According to r2SCAN, tetragonal MgTb2S4 [I-42d, No. 122] has a conventional cell volume (28 atoms) of 575.4 Å³. At the SevenNet-l3i5 (machine-learned potential) level, orthorhombic AgZnSc4Mg4 [Cmmm, No. 65] (remark: doubtful: it relaxed to a cell whose proportions differ from the given one's by over 8%) shows a conventional cell volume of 445.5 Å³, a number of formula units Z of 2 and a volume per atom of 22.27 Å³. At the rVV10 level, monoclinic C10H24P2O4 [C2/m, No. 12] shows a conventional cell volume of 743.0 Å³, a number of formula units Z of 2 and a volume per atom of 9.288 Å³. According to PBEsol, tetragonal Co6NbTa [P4/mmm, No. 123] has a conventional cell volume (8 atoms) of 92.41 Å³.